Simulation summary

At the AM05 level, Na2LiRhH6 [P-3m1] shows a conventional cell volume of 117.9 Å³ and a number of atoms in the cell of 10.
At the DFT (PBE) level, HfTaMoC3 [C2] shows a volume of the unit cell of 135.9 Å³ and a number of atoms in the cell of 12.
According to DFT (PBEsol), orthorhombic GeHfO4 [C222_1, orthorhombic] has a cell volume V of 605.6 Å³ and a number of atoms in the cell of 24.
At the optB88-vdW level, tetragonal MoWC [I4_1md, tetragonal] shows a volume of the conventional unit cell of 149.3 Å³ and a number of formula units Z of 4.
According to DFT (r2SCAN), BaCaTi2O6 [P4/mmm] has a cell volume of 121.3 Å³, a number of atoms in the cell of 10 and a volume per atom of 12.13 Å³.
According to hybrid DFT (HSE06), GeSbO2I [I4mm] has a cell volume V (10 atoms) of 192.3 Å³.
At the DFT (r2SCAN) level, monoclinic MoTi2 [C2/m, monoclinic] shows a cell volume (6 atoms) of 98.36 Å³.
According to DFT (r2SCAN), orthorhombic ZnPdYLa [Amm2, orthorhombic] has a unit-cell volume of 198.4 Å³ and a number of formula units Z of 2.
According to r²SCAN+U, monoclinic TiF3 [C2/c, monoclinic] has a unit-cell volume of 221.1 Å³ and a number of atoms in the cell of 16.
At the DFT (r2SCAN) level, tetragonal CSi4 [I-4m2, tetragonal] shows a unit cell volume of 315.2 Å³, a number of atoms in the cell of 20 and a volume per atom of 15.76 Å³.
According to DFT (r2SCAN), rhombohedral Al10ZnO16 [R3m, rhombohedral] has a unit cell volume (hexagonal axes) of 751.7 Å³ and a number of formula units Z of 3.
At the PET-OMat-S (machine-learned potential) level, CaCuAl4Ge2 [R-3m] shows a unit cell volume (hexagonal axes, Z = 3) of 470.9 Å³.
According to SCAN+rVV10, AuH4WNS4 [I-4] has a volume of the conventional unit cell (Z = 2) of 354.1 Å³.
According to MACE-MPA-0 (machine-learned potential), delta-TaN [Fm-3m, cubic] has a conventional cell volume of 87.98 Å³, a number of formula units Z of 4 and a volume per atom of 11.00 Å³.
At the DFT (r2SCAN) level, trigonal Bi4Cd4La [P-3m1, trigonal] shows a unit cell volume (9 atoms) of 309.8 Å³.
At the PET-OMAD-S (machine-learned potential) level, Cs2Cd2Cl3Br3 [P-6m2] shows a unit-cell volume of 319.4 Å³ and a number of atoms in the cell of 10.
According to DFT (r2SCAN), triclinic HZn2AsO5 [P-1, triclinic] has a cell volume (18 atoms) of 208.2 Å³ and a volume per atom of 11.57 Å³.
At the DFT (PBEsol) level, monoclinic AlWO4 [C2/m, monoclinic] shows a unit cell volume (24 atoms) of 238.7 Å³.
According to r²SCAN+D4+SOC, orthorhombic Cu2Te [Cmcm, orthorhombic] has a cell volume V (12 atoms) of 233.7 Å³.
According to SCAN, BaFe2PAs [I4mm] has a unit cell volume of 183.9 Å³, a number of formula units Z of 2 and a volume per atom of 18.39 Å³.
At the DFT (r2SCAN) level, cubic Co6Ti2C [Fm-3m, cubic] shows a unit-cell volume (36 atoms) of 379.8 Å³ and a volume per atom of 10.55 Å³.
At the r²SCAN+D3(BJ)-ATM level, CsRbLiSb [P21/m] shows a conventional cell volume of 322.9 Å³ and a number of atoms in the cell of 8.
At the DFT (r2SCAN) level, Sc3HfNi4 [I4/mmm] shows a unit cell volume of 250.7 Å³, a number of formula units Z of 2 and a volume per atom of 15.67 Å³.
At the MACE-MPA-0 (machine-learned potential) level, monoclinic SnGa4O8 [C2/m, monoclinic] shows a cell volume of 312.8 Å³ and a number of formula units Z of 2.
According to SevenNet-l3i5 (machine-learned potential), trigonal In3Au3Ni3Sn [P3m1, trigonal] has a cell volume (Z = 1) of 198.1 Å³.
According to r²SCAN+rVV10, MoWVReTe8 [Cm] has a conventional cell volume of 613.4 Å³ and a number of atoms in the cell of 24.
At the DFT (r2SCAN) level, tetragonal Ni3RuV2 [P4/mmm, tetragonal] shows a volume of the unit cell (Z = 1) of 70.66 Å³ and a volume per atom of 11.78 Å³.
At the DFT (r2SCAN) level, tetragonal BaSr4O5 [I4/mmm, tetragonal] shows a unit cell volume of 361.6 Å³, a number of atoms in the cell of 20 and a volume per atom of 18.08 Å³.
According to SevenNet-0 (machine-learned potential), LiFeP [P4/nmm] has a volume of the unit cell (6 atoms) of 81.35 Å³ and a volume per atom of 13.56 Å³.
According to DFT (r2SCAN), orthorhombic SnSrSeTe [Pmm2, orthorhombic] has a conventional cell volume of 134.9 Å³, a number of atoms in the cell of 4 and a volume per atom of 33.73 Å³.
According to r²SCAN+U, bradleyite (Na3MgCO7P) has a unit cell volume (Z = 2) of 298.2 Å³.
According to MS-B86bl, cubic AlAg2NaH6 [Fm-3m, cubic] has a volume of the conventional unit cell of 438.2 Å³, a number of formula units Z of 4 and a volume per atom of 10.95 Å³.